DFT results

cadmium monosulfide (CdS) (P4₂/mnm), -3.6% strain applied along the [110] axis; HSE06; computed band gap 1.91 eV [measured: unstrained CdS (P63mc): band gap = 2.42 eV (bulk)]
RhPt₂Rb₂S₄ (Fmmm); HSE06; computed band gap 0.71 eV
Bi₂OSe₂ (C2/m); HSE06+D3(BJ); computed band gap 1.26 eV
iodine(I) chloride (ICl) (P2₁/c); vdW-DF2; computed band gap 1.30 eV
CrPt2Cd (P4/mmm), -2.4% uniaxial strain along [110]; PBEsol; computed band gap 0.00 eV
NbHf₂Se₂Te₄ (P3m1), +4.5% biaxial strain in (0001), no Poisson relaxation; HSE06+D3(BJ); computed band gap 0.00 eV
CoMnN2 (R3m); HSE06; computed band gap 0.00 eV
PdRbH₂F₈ (P1̄); HSE06; computed band gap 1.66 eV
CrAcS₃ (Pnma); HSE06; computed band gap 2.01 eV
BiZn₂O₆P (Pnma); HSE06; computed band gap 4.55 eV
RhNiMo₂ (Pmm2); r2SCAN; computed band gap 0.00 eV
chalcopyrite silver thioaluminate, under +4.5% shear between [110] and [001]; evGW0@r2SCAN; computed band gap 3.39 eV [measured: unstrained AgAlS2 (chalcopyrite, I-42d): band gap = 3.13 eV]
GaIn₂F₅ (I4mm), ε = +2% along [110], all other strain components zero; GW (G₀W₀@r2SCAN); computed band gap 4.96 eV
CuMoTiHf (P4mm); r2SCAN; computed band gap 0.00 eV
AlGa₃Sb₂Bi₂ (Fmm2); HSE06; computed band gap 0.00 eV
Al₃RhMg₂ (P6₃/mmc); PBEsol; computed band gap 0.00 eV
Ti3S2Se4 (P3m1); r2SCAN+rVV10; computed band gap 0.00 eV
InSrTlF₆ (Imma); HSE06; computed band gap 5.91 eV
RbHBrI (Pm), in the CsHBrI lattice; DD-RSH-CAM; computed band gap 6.39 eV
C₆H₁₇BClN (P2₁); HSE06; computed band gap 7.22 eV
TiW₃Se₄Te₄ (Pmm2); PBEsol; computed band gap 0.00 eV
Sr15MgSn16O48 (I-42m); HSE06; computed band gap 3.54 eV
TmSc3(BO3)4 (P-1); HSE06 (remark: 4f levels left out); computed band gap 6.30 eV
PdMg₃Sr (P2₁/m); r2SCAN; computed band gap 0.00 eV